With r2SCAN+rVV10, we obtain for GeSiSe3 (C2/m) a highest phonon frequency of 496 cm-1, a highest longitudinal phonon frequency at gamma of 495 cm-1, a mean phonon frequency of 183 cm-1, a Debye temperature of the mean phonon frequency of 351 K, a widest phonon gap of 87 cm-1 and a zero point energy of 34.0 meV/atom.
With r2SCAN+rVV10 with HSE06 band edges, we obtain for cubic HfO2(111) on a trigonal Ge2Sb2Te5(0001) substrate a valence offset (film less substrate) of -2.79 eV and a conduction offset (film less substrate) of 2.31 eV.
With r²SCAN, we obtain for La3Ni2Pd2Ge4 (Immm) an interband ε2 (0.5 eV) of 53, an interband ε2 (0.75 eV) of 38, an interband ε2 (1 eV) of 32, an interband ε2 (1.25 eV) of 21, an interband ε2 (1.5 eV) of 12 and an interband ε2 (2 eV) of 9.4.
With r²SCAN, we obtain for LaInO3 (P21/m) a rms displacement along one axis at 0 K (La) of 0.033 Å, a rms displacement along one axis at 0 K (In) of 0.034 Å and a rms displacement along one axis at 0 K (O) of 0.059 Å.
Calculations on trigonal BaSi2 (P-3m1) with SOGGA yield a lowest optical phonon at the zone centre (negative if imaginary) of 149.5 cm⁻¹.
With r²SCAN, we obtain for BiSc6S3 (P21/m) a formation energy of -1.38 eV per atom.
Calculations on RbBrF6 (R-3m) with TM yield a formation energy of -1.58 eV per atom.
Calculations on NiPt6Cu2 (Fmmm) with r²SCAN yield a sizes of spin moments (with spin-orbit coupling, Ni) of 1.05 μB.
Calculations on a substitutional Mg impurity at the Zn site in amorphous O60Zn20Sn20 (averaged over sites) with HSE (remark: this method failed its lab check; a learned potential made the glass; the carrier often lies away from the defect) yield a transition level above valence band (+1/0) of 0.51 eV and a transition level below conduction band (+1/0) of 1.99 eV.
With r2SCAN+rVV10, we obtain for P4/mmm PdHg(110) on Fm-3m Rh(110) a work of separation of 3.03 J/m², a shortest distance across of 2.52 Å and a contact potential of -0.10 eV.
With PET-MAD-S 1.6 (machine-learned potential), we obtain for CsCdAlP2 (C2/m) a volume of 28.2 Å³ per atom.
Calculations on α-TeO2 (P41212) with diffusion Monte Carlo on cohesion (with LDA's fixed nodes) yield a cohesive energy by diffusion Monte Carlo of 3.53 eV per atom. In experiments on TeO2 (P41212), the cohesive energy is 3.57 eV per atom (heats of formation).
With r²SCAN, we obtain for Y2Sc2CBi2 (I4/mmm) a magnetisation of 0.11 T and a spin polarisation at Fermi level of 20 %.
Calculations on holes in the valence band of AgCuHgSnS4 (I-4) with HSE06+SOC yield a highest power factor over relaxation time (300 K) of 16 ×10¹⁰ W/(m K² s), a highest power factor over relaxation time (600 K) of 42 ×10¹⁰ W/(m K² s) and a highest power factor over relaxation time (900 K) of 68 ×10¹⁰ W/(m K² s).
With r²SCAN, we obtain for Ti7Co6 (R-3m) (remark: metallic, and in good metals electrons carry most of the heat) a bulk over shear modulus of 2.51, a longitudinal sound speed of 6.09 km/s, a transverse sound speed of 3.11 km/s, a mean sound speed of 3.49 km/s, a Debye temperature of 439 K and a minimum lattice thermal conductivity of 1.2 W/(m K).
With r²SCAN, we obtain for ilmenite-type LiAsO3 (calculated at 300 K) a lattice thermal conductivity of 21 W/(m K), an isotopically pure lattice thermal conductivity of 22 W/(m K), a lattice thermal conductivity in 100 nm grains of 13 W/(m K), a lattice thermal diffusivity of 7.2 mm²/s, an isochoric heat capacity of 3.00 MJ/(m³ K) and a heat capacity weighted anharmonic linewidth percent of frequency of 1.5.
Calculations on Cu2SF (Imma) with r²SCAN yield a unscreened plasma energy of free electrons of 3.42 eV, a least unscreened plasma energy over polarisations of 1.60 eV, a lowest plasmon of 2.78 eV, a width of clear window above plasmon of 1.43 eV, a plasmonic quality −ε1/ε2 at 633 nm of 0.65 and a sunlight absorbed by an opaque piece of 53 %.
Calculations on Mg2Cu3Ge (R-3m) with r²SCAN yield a field gradient Vzz (Mg) of -0.93 ×10²¹ V/m², a field gradient's asymmetry (Mg) of 0.00, a quadrupole coupling size (Mg) of 4.49 MHz, a highest NQR line (Mg) of 1.35 MHz, a field gradient Vzz (Cu) of -3.76 ×10²¹ V/m² and a field gradient's asymmetry (Cu) of 0.67.
With r²SCAN, we obtain for TlCoVS3 (P21/m) an electron mass (along a) of 1.8 m_e, an electron mass (along b) of 3.6 m_e and an electron mass (normal to the ab plane) of 7.3 m_e.
Calculations on Ba2Sc2O5 (Pbam) (calculated at 300 K) with r²SCAN yield a frequency below which heat is carried (50%) of 57 cm-1 and a frequency below which heat is carried (90%) of 311 cm-1.
Calculations on ScPtIn (P-62m) with r²SCAN yield a plasma energy of 3.8 eV, a root mean square Fermi speed of 0.35 ×10⁶ m/s, a coupling weighted logarithmic mean phonon energy of 12 meV, a coupling weighted root mean square phonon energy of 16 meV, a lambda times mean square phonon energy of 170 meV² and a phonon energy below which half of lambda lies of 13 meV.
With r²SCAN, we obtain for RuCuAl2 (Fm-3m) (remark: without LO-TO splitting) a highest zone-center phonon frequency of 328 cm⁻¹.
Calculations on rhodochrosite (MnCO3) (uniaxial strain ε = -1% along [0001]) with r²SCAN yield a net magnetic moment of 0.00 μB per atom.
With r²SCAN, we obtain for ScZr5Al3 (P63/mcm) a states at the Fermi level of 0.72 per eV per atom.